Calculated properties

When Y2PdPtAu2Ag2 (space group C222) is calculated with HISS, the unit cell volume is 300.0 Å³ and the number of atoms in the cell is 16.

We ran GGA-PBEsol on Ga2Al2PAs3 (space group R3m) and found that its unit cell volume (hexagonal axes) is 530.4 Å³, its number of atoms in the cell is 24 and its volume per atom is 22.10 Å³.

We ran r²SCAN on CaRh2In (space group Fm-3m) and found that its volume of the conventional unit cell (16 atoms) is 282.1 Å³.

When Ru3Au5 (space group P-3m1) is calculated with r²SCAN, the cell volume V is 1282 Å³, the number of formula units Z is 10 and the volume per atom is 16.03 Å³.

We ran r²SCAN on HfTiSi4 (space group Amm2) and found that its volume of the unit cell is 182.4 Å³ and its number of atoms in the cell is 12.

We ran r²SCAN on IrNi2InB (space group P4/mmm) and found that its unit cell volume (Z = 1) is 63.10 Å³.

When Sr3Bi2 (space group P-3m1) is calculated with GGA-PBEsol, the cell volume V is 195.9 Å³ and the number of atoms in the cell is 5.

When wurtzite InP (space group P63mc) is calculated with GFN1-xTB (tight binding), the volume of the unit cell (4 atoms) is 106.8 Å³.